DFT results

HfZr2O6 (space group P21/c); r2SCAN; cell volume (Z = 4) 421.6 Å³
C10H8N6 (space group P21/c); PET-MAD-S 1.6+D3(BJ) (machine-learned potential); cell volume 473.2 Å³; number of atoms in the cell 48; volume per atom 9.858 Å³
monoclinic AgInCa<sub>2</sub>Te<sub>4</sub> (space group No. 10); r2SCAN; cell volume 242.1 Å³; number of atoms in the cell 8
cubic GaSb (space group No. 205); PET-OMAD-S (machine-learned potential); cell volume (Z = 8) 416.3 Å³